Computed values

* Sr2Pd3PtGe4 [P-4m2]: DFT-r2SCAN absorption of a small sphere in water (400 to 700 nm) 36 μm²/μm³, absorption of a small sphere in water (700 to 1350 nm) 3.9 μm²/μm³
* Y3Ga5SnO14 [P321]: DFT-r2SCAN (remark: signs depend on the cell's orientation) second-harmonic coefficient (d11) -2.34 pm/V
* Ag3NpI2Cl6 [C2/m]: DFT-HSE06 calculated gap of one spin 3.26 eV
* BN [F-43m], V(B)–C(N) complex: DFT-HSE06 (remark: C_N–v_B(-3) may not be converged; C_N–v_B can rearrange into a lower defect) binding energy (positive if they attract) (C_N(-1) + v_B(-2) → C_N–v_B(-3)) -0.84 eV
* BaAu2GeSe3S [P1]: r2SCAN+rVV10 volume 26.8 Å³ per atom
* BaSrHfNbO6 [F-43m]: DFT-r2SCAN states at the Fermi level per eV per atom of its element (Ba 5d) 0.064, states at the Fermi level per eV per atom of its element (Sr 4d) 0.056, states at the Fermi level per eV per atom of its element (Hf 5d) 0.47, states at the Fermi level per eV per atom of its element (Nb 4d) 1.48, states at the Fermi level per eV per atom of its element (O 2p) 0.040
* AgTe2Se3 [I4/mmm]: r2SCAN+rVV10 interband ε2 (0.5 eV) 153, interband ε2 (0.75 eV) 103, interband ε2 (1 eV) 37, interband ε2 (1.25 eV) 22, interband ε2 (1.5 eV) 13, interband ε2 (2 eV) 8.3
* HgIF [P21/m]: r2SCAN + SOC valence spin splitting 0.00 meV, valence spin splitting coefficient α 0.00 eV Å, conduction spin splitting 0.00 meV, conduction spin splitting coefficient α 0.00 eV Å
* Ti4MoFe3 [P4/mmm]: DFT-r2SCAN field gradient Vzz (Mo) 1.98 ×10²¹ V/m², field gradient's asymmetry (Mo) 0.00, quadrupole coupling size (Mo) 1.05 MHz, highest NQR line (Mo) 0.316 MHz
* Ba2AmHfO6 [P4/mmm]: DFT-r2SCAN calculated band gap 0.75 eV
* Ag3UBr2Cl6 [C2/m]: r2SCAN+U hole mass (at 10° from [101]) 1.8 m_e, hole mass (along b) 1.9 m_e, hole mass (at 24° from c) 4.4 m_e
* Cs3Ca2MgCl9 [P-3m1], at 300 K: r2SCAN+rVV10 median free path (heat carriers) 2.6 nm, median speed (heat carriers) 2.0 km/s, median lifetime (heat carriers) 1.3 ps
* Sn2OBr2 [C2/m]: r2SCAN+rVV10 energy above hull 33 meV/atom, cohesive energy 3.60 eV/atom, density 5.03 g/cm³, formation energy with spin-orbit coupling -1.040 eV/atom
* Fm-3m SrF2(111) on P42/nmc Zn3P2(101), fit 2: r2SCAN+rVV10 with HSE06 band edges valence offset (film less substrate) -5.97 eV, conduction offset (film less substrate) 1.93 eV
* LaAu3Ga2 [C2/m]: DFT-r2SCAN mean Bader basin volume (La) 22.2 Å³, mean Bader basin volume (Au) 23.4 Å³, mean Bader basin volume (Ga) 15.0 Å³
* FeAl [Imma], P = 4 GPa: PET-OMat-S (machine-learned potential) lowest optical phonon at the zone centre (negative if imaginary) 160.6 cm⁻¹